{"compound": "Ni4CaGeP2", "space_group": "P4/mmm", "method": "DFT-r2SCAN", "elastic constant C11 [GPa]": 246, "elastic constant C12 [GPa]": 74.9, "elastic constant C13 [GPa]": 97.5, "elastic constant C33 [GPa]": 219, "elastic constant C44 [GPa]": 79.3, "elastic constant C66 [GPa]": 25.1}
{"compound": "AlNa3Te3", "space_group": "P21/c", "method": "r²SCAN+rVV10", "elastic constant C44 [GPa]": 8.0, "elastic constant C55 [GPa]": 10.5, "elastic constant C66 [GPa]": 6.4, "elastic constant C15 [GPa]": -0.8, "elastic constant C25 [GPa]": 2.7, "elastic constant C35 [GPa]": 0.2}
{"compound": "C8H18N3OP", "space_group": "P-1", "method": "r²SCAN+rVV10", "elastic constant C44 [GPa]": 6.5, "elastic constant C55 [GPa]": 3.1, "elastic constant C66 [GPa]": 6.0, "elastic constant C14 [GPa]": 1.0, "elastic constant C15 [GPa]": 2.0, "elastic constant C16 [GPa]": 2.8}
{"compound": "CuNi2Mg3", "space_group": "Cmmm", "method": "DFT-r2SCAN", "elastic constant C44 [GPa]": 71.0, "elastic constant C55 [GPa]": 71.4, "elastic constant C66 [GPa]": 5.3}
{"compound": "PtNiZnO4", "space_group": "Imma", "method": "r²SCAN+U", "elastic constant C44 [GPa]": 73.7, "elastic constant C55 [GPa]": 59.5, "elastic constant C66 [GPa]": 47.4}
{"compound": "MgBi4O9", "space_group": "P2/c", "method": "DFT-r2SCAN", "elastic constant C11 [GPa]": 122, "elastic constant C12 [GPa]": 65.1, "elastic constant C13 [GPa]": 91.1, "elastic constant C22 [GPa]": 154, "elastic constant C23 [GPa]": 62.4, "elastic constant C33 [GPa]": 134}
{"compound": "BiLaSr2O6", "space_group": "C2/m", "method": "DFT-r2SCAN", "elastic constant C44 [GPa]": 65.9, "elastic constant C55 [GPa]": 58.6, "elastic constant C66 [GPa]": 18.8, "elastic constant C15 [GPa]": 5.2, "elastic constant C25 [GPa]": -12.1, "elastic constant C35 [GPa]": -18.0}
{"compound": "Ga2RhRuLa", "space_group": "I-4m2", "method": "DFT-r2SCAN", "elastic constant C11 [GPa]": 181, "elastic constant C12 [GPa]": 101, "elastic constant C13 [GPa]": 78.4, "elastic constant C33 [GPa]": 159, "elastic constant C44 [GPa]": 27.4, "elastic constant C66 [GPa]": 68.7}
{"compound": "FeS2O8", "space_group": "P1", "method": "r²SCAN+U", "elastic constant C44 [GPa]": 22.5, "elastic constant C55 [GPa]": 21.3, "elastic constant C66 [GPa]": 28.1, "elastic constant C14 [GPa]": 4.5, "elastic constant C15 [GPa]": 3.4, "elastic constant C16 [GPa]": 1.3}
{"compound": "Au2PtLa", "space_group": "C2/c", "method": "DFT-r2SCAN", "remark": "elastically unstable", "elastic constant C46 [GPa]": 33.0}
{"compound": "Co2Ca3O7", "space_group": "Cmc21", "method": "r²SCAN+U", "elastic constant C11 [GPa]": 264, "elastic constant C12 [GPa]": 126, "elastic constant C13 [GPa]": 114, "elastic constant C22 [GPa]": 196, "elastic constant C23 [GPa]": 111, "elastic constant C33 [GPa]": 201}
{"compound": "NbBa2F8", "space_group": "Cm", "method": "r²SCAN and HSE06", "elastic constant C46 [GPa]": -3.1}